Calculated properties

Task: estimate the r2SCAN+rVV10 result for amorphous B59P23Al18 oxide (remark: a learned potential made the glass).
Answer: minimum thermal conductivity at 300 K (Cahill-Pohl model) 0.95 W/mK, Cahill-Pohl lower limit to the thermal conductivity at high T 1.1 W/mK, longitudinal speed of sound 4.79 km s⁻¹ and S-wave velocity 2.81 km s⁻¹

Task: estimate the r2SCAN+rVV10 result for a-Nb–Pb–Te–O (8.8 at.% Nb, 5.4 at.% Pb, 19.5 at.% Te and 66.3 at.% O) (remark: a learned potential made the glass).
Answer: minimum thermal conductivity at 300 K (Cahill-Pohl model) 0.58 W/mK, Cahill-Pohl lower limit to the thermal conductivity at high T 0.60 W/mK, longitudinal speed of sound 3.22 km s⁻¹ and S-wave velocity 1.82 km s⁻¹

Q: What does r2SCAN+rVV10 give for amorphous Nb32Ba9Te59 oxide (remark: a learned potential made the glass)?
A: The minimum thermal conductivity at 300 K (Cahill-Pohl model) is 0.61 W/mK, the Cahill-Pohl lower limit to the thermal conductivity at high T is 0.64 W/mK, the longitudinal speed of sound is 3.44 km s⁻¹ and the S-wave velocity is 1.94 km s⁻¹.

Task: estimate the r2SCAN+rVV10 result for amorphous In54Sn30Zn16 oxide (remark: a learned potential made the glass).
Answer: minimum thermal conductivity at 300 K (Cahill-Pohl model) 0.91 W/mK, Cahill-Pohl lower limit to the thermal conductivity at high T 1.0 W/mK, longitudinal speed of sound 5.03 km s⁻¹ and S-wave velocity 2.54 km s⁻¹

Task: estimate the r2SCAN+rVV10 result for amorphous Si28Ge19Se40S13 (remark: a learned potential made the glass; its conductivities tend to be high).
Answer: minimum thermal conductivity at 300 K (Cahill-Pohl model) 0.39 W/mK, Cahill-Pohl lower limit to the thermal conductivity at high T 0.40 W/mK, longitudinal speed of sound 3.06 km s⁻¹ and S-wave velocity 1.75 km s⁻¹

Q: What does r2SCAN+rVV10 give for a-C:H (50 at.% C and 50 at.% H, density 1.738 g/cm³) (remark: a learned potential made the glass)?
A: The minimum thermal conductivity at 300 K (Cahill-Pohl model) is 1.9 W/mK, the Cahill-Pohl lower limit to the thermal conductivity at high T is 3.0 W/mK, the longitudinal speed of sound is 9.05 km s⁻¹ and the S-wave velocity is 4.74 km s⁻¹.

Task: estimate the r2SCAN+rVV10 result for a-Si–K–Ti–O (28.9 at.% Si, 4.6 at.% K, 2.1 at.% Ti and 64.3 at.% O) (remark: a learned potential made the glass; the cells have voids).
Answer: minimum thermal conductivity at 300 K (Cahill-Pohl model) 0.94 W/mK, Cahill-Pohl lower limit to the thermal conductivity at high T 1.1 W/mK, longitudinal speed of sound 5.29 km s⁻¹ and S-wave velocity 3.20 km s⁻¹

Task: estimate the r2SCAN+rVV10 result for a-Si–Zr–O–N (38.9 at.% Si, 2.9 at.% Zr, 7.6 at.% O and 50.7 at.% N) (remark: a learned potential made the glass).
Answer: minimum thermal conductivity at 300 K (Cahill-Pohl model) 1.5 W/mK, Cahill-Pohl lower limit to the thermal conductivity at high T 2.2 W/mK, longitudinal speed of sound 9.27 km s⁻¹ and S-wave velocity 5.29 km s⁻¹